First-principles data

crystal; space group; case; method; remark; result
Sr₂MgMoO₆ (strontium magnesium molybdate); I4/m; vacancy on the strontium sublattice (V(Sr)); r²SCAN with HSE06 band edges; further charges may be stable; "unpaired electrons (charge +2) 0.00; unpaired electrons (charge -1) 1; unpaired electrons (charge -2) 0.00"
NbOF3; Cmcm; W on Nb's site; r²SCAN+rVV10 with HSE06 band edges; further charges may be stable; "unpaired electrons (charge +1) 0.00; unpaired electrons (charge 0) 1"
RhSnS; P21/c; Br on S's site; r²SCAN with HSE06 band edges; further charges may be stable; "unpaired electrons (charge +1) 0.00; unpaired electrons (charge 0) 1"
CdMgSe₂; P3m1; cadmium self-interstitial (Cdᵢ); r²SCAN+rVV10 with HSE06 band edges; further charges may be stable; "unpaired electrons (charge +2) 0.00; unpaired electrons (charge +1) 1; unpaired electrons (charge 0) 0.00"
AlCdCuTe₃; Cm; vacancy on the aluminum sublattice (V(Al)); r²SCAN+rVV10 with HSE06 band edges; -; "unpaired electrons (charge 0) 1; unpaired electrons (charge -2) 1; unpaired electrons (charge -3) 0.00"
delafossite CuLaO₂; R3̄m; carbon at the oxygen position (C(O)); r²SCAN with HSE06 band edges; -; "unpaired electrons (charge +4) 0.00; unpaired electrons (charge +3) 1; unpaired electrons (charge +2) 0.00; unpaired electrons (charge 0) 2; unpaired electrons (charge -1) 1; unpaired electrons (charge -2) 0.00"
CaCN₂ (calcium cyanamide); R3̄m; calcium self-interstitial (Caᵢ); r²SCAN with HSE06 band edges; further charges may be stable; "unpaired electrons (charge +2) 0.00; unpaired electrons (charge +1) 1; unpaired electrons (charge 0) 0.00"
orthorhombic perovskite yttrium cobaltite; -; hydrogen at an interstitial site (Hᵢ); r²SCAN with HSE06 band edges; further charges may be stable; "unpaired electrons (charge +1) 0.00; unpaired electrons (charge 0) 1"
Sr2RhSbO6; P21/c; Sr on Rh's site; r²SCAN with HSE06 band edges; further charges may be stable; "unpaired electrons (charge 0) 1; unpaired electrons (charge -1) 0.00"
La₂SrO₄; Fd3̄m; chromium at the lanthanum position (Cr(La)); r²SCAN with HSE06 band edges; -; "unpaired electrons (charge +3) 0.00; unpaired electrons (charge +2) 1; unpaired electrons (charge +1) 2; unpaired electrons (charge 0) 3; unpaired electrons (charge -1) 4; unpaired electrons (charge -3) 4"
BaAl2Te4; P4/nbm; Al on Te's site; r²SCAN+rVV10 with HSE06 band edges; further charges may be stable; "unpaired electrons (charge +3) 0.00; unpaired electrons (charge +1) 0.00; unpaired electrons (charge 0) 1; unpaired electrons (charge -1) 0.00"
GaCdAsS; R3m; vacancy on the arsenic sublattice (V(As)); r²SCAN with HSE06 band edges; further charges may be stable; "unpaired electrons (charge +3) 0.00; unpaired electrons (charge +1) 0.00; unpaired electrons (charge 0) 1; unpaired electrons (charge -1) 0.00"
MgZn₂As₂O₈; P2₁/c; vacancy on the magnesium sublattice (V(Mg)); r²SCAN with HSE06 band edges; further charges may be stable; "unpaired electrons (charge +3) 1; unpaired electrons (charge -1) 1; unpaired electrons (charge -2) 0.00"
BiSiTe₃; P3̄1m; fluorine at the tellurium position (F(Te)); r²SCAN+rVV10 with HSE06 band edges; further charges may be stable; "unpaired electrons (charge +1) 0.00; unpaired electrons (charge 0) 1"
Ta2Pt3Se8; Pbam; Eu on Pt's site, site 2a at 0 0 0; r²SCAN with HSE06 band edges; -; "unpaired electrons (charge +1) 6; unpaired electrons (charge 0) 7"
CuInTe2; I-42d; Te vacancy; r²SCAN+rVV10 with HSE06 band edges; -; "unpaired electrons (charge 0) 0.00; unpaired electrons (charge -1) 1; unpaired electrons (charge -2) 0.00"
SnTiO₄; I4₁md; nitrogen at the oxygen position (N(O)), Wyckoff position 8b at (0, 0.2, 0.24); r²SCAN with HSE06 band edges; -; "unpaired electrons (charge 0) 1; unpaired electrons (charge -1) 0.00"
orthorhombic Sr2Si; Pnma; interstitial Si; r²SCAN with HSE06 band edges; -; "unpaired electrons (charge +2) 0.00; unpaired electrons (charge +1) 1; unpaired electrons (charge 0) 0.00; unpaired electrons (charge -1) 1"
chalcopyrite copper aluminum disulfide; I4̄2d; vacancy on the aluminum sublattice (V(Al)); r²SCAN with HSE06 band edges; -; "unpaired electrons (charge 0) 3; unpaired electrons (charge -1) 2; unpaired electrons (charge -2) 1; unpaired electrons (charge -3) 0.00"
YLa₃O₆; Ia3̄; vacancy on the oxygen sublattice (V(O)); r²SCAN with HSE06 band edges; further charges may be stable; "unpaired electrons (charge +2) 0.00; unpaired electrons (charge +1) 1; unpaired electrons (charge 0) 0.00"
RhF₃ (rhodium trifluoride); R3̄c; hydrogen at an interstitial site (Hᵢ); r²SCAN with HSE06 band edges; -; "unpaired electrons (charge +1) 0.00; unpaired electrons (charge 0) 1"
Al₂GaCu₃Se₆; C2; vacancy on the selenium sublattice (V(Se)), on the 4c site with fractional coordinates (0.08, 0.12, 0.17); r²SCAN with HSE06 band edges; -; "unpaired electrons (charge +2) 0.00; unpaired electrons (charge 0) 0.00; unpaired electrons (charge -1) 1; unpaired electrons (charge -2) 0.00"
ZnSr₂S₃; Pnma; sulfur on the zinc site (S(Zn)); r²SCAN with HSE06 band edges; further charges may be stable; "unpaired electrons (charge +2) 0.00; unpaired electrons (charge 0) 0.00; unpaired electrons (charge -1) 1; unpaired electrons (charge -2) 0.00"
W₃Te₂Se₄; P6̄m2; fluorine at the selenium position (F(Se)), Wyckoff position 2g (0, 0, 0.41); r²SCAN+rVV10 with HSE06 band edges; -; "unpaired electrons (charge +1) 0.00; unpaired electrons (charge 0) 1"